TiMoC (space group P31m)
functional: WC
ΔEf: -0.55 eV/atom

wollastonite-2M (calcium metasilicate), N substituting for O, Wyck. 4e, frac. coords [0.27, 0.12, 0.39]
functional: r2SCAN with HSE06 band edges
300 K emission peak width (FWHM) for capture of a CBM electron by the 0 charge state: 0.85 eV

Nb₂CSSe (space group P3m1), atomically thin sheet, 2-layer-thick film
functional: r2SCAN+D3(BJ)
energy of cleavage: 0.59 J/m²

niobium tetratelluride (space group P4/mcc)
functional: r2SCAN+rVV10
width of the hyperbolic region: 0.01 eV
average imaginary part of the interband relative permittivity (800–2500 nm): 12

CuSO4 (space group P21/m), at 300 K
functional: r2SCAN+rVV10
percentage ratio of third-order to harmonic forces under classical thermal sampling: 15
percentage contribution of four-phonon processes to the scattering of heat-carrying phonons: 19
percentage of κ_lat carried by phonon coherences: 14

Cu2Al2SeS3 (space group C2)
functional: optB88-vdW
cell volume per atom: 19.6 Å³ per atom

amorphous Zn49Ga32Sn19 oxide
functional: r2SCAN+rVV10
remark: a learned potential made the glass
material density: 5.725 g/cm3
Young's modulus E: 105.611 GPa
average cation coordination number: 4.700
average bond distance: 1.983 angstrom
formation energy: -1.756 eV/atom

Fe₆AlGe (space group P6̄m2)
functional: r²SCAN
cell volume per atom: 12.2 Å³ per atom

Ag₂MgSnS₄ (space group I4̄)
functional: r²SCAN
nearest-neighbour Sn–S distance: 2.41 angstrom
nearest-neighbour Mg–S distance: 2.45 angstrom
nearest-neighbour Ag–S distance: 2.55 angstrom

KTiPSe₅ (space group C2/m)
functional: r2SCAN + SOC
remark: The undoped crystal's own electrons and holes change the coefficient by 10 μV/K or more up to 10¹⁹ per cm³ at 900 K, and the second set's often at heavier doping and lower temperature too. Those values hang on the gap, and on giving electrons and holes the same relaxation time. r2SCAN usually makes a gap too narrow. HSE06 gives these bands a gap of 1.63 eV
intrinsic σ/τ at 600 K: 0.00041 ×10¹⁸ per Ω m s
intrinsic σ/τ at 900 K: 0.017 ×10¹⁸ per Ω m s

Sc₂MoO₆(101̄2) surface (space group P321), against: water
functional: r2SCAN+rVV10
surface ionization potential (semilocal DFT): 8.22 eV
surface electron affinity at the semilocal level: 5.54 eV

SrMgIn (space group Pnma)
functional: r²SCAN
indium 5s occupation number per atom: 1.6
occupied In 5s band center relative to the Fermi level: -5.32 eV
indium 5p occupation number per atom: 3.6
occupied In 5p band center relative to the Fermi level: -1.28 eV

Cs4Rb3KBr8 (space group R-3m)
functional: HSE
calculated band gap in the presence of spin-orbit coupling: 5.35 eV

CaTbGaTe4 (space group Pnma), (101) surface
functional: r2SCAN+rVV10
surface energy σ: 0.47 J/m²

Ti₆PdSb₂ (space group P6̄2m)
functional: r²SCAN
Drude plasma frequency: 2.92 eV
root mean square (RMS) electron velocity on the Fermi surface: 2.75 ×10⁵ m/s
interconnect figure of merit ρλ: 16.3 ×10⁻¹⁶ Ω m²
lowest free-carrier plasma energy: 1.40 eV
maximum plasma energy ħω_p: 4.65 eV
ρ × λ (best axis): 6.52 ×10⁻¹⁶ Ω m²

Mn2Co21B6 (space group Fm-3m)
functional: r2SCAN+DMFT at 600 K with a fixed double counting, paramagnetic, with an assumed rate for phonons
DMFT resistivity at 600 K: 79 μΩ cm
paramagnetic DMFT Seebeck coefficient at 600 K: -5 μV K⁻¹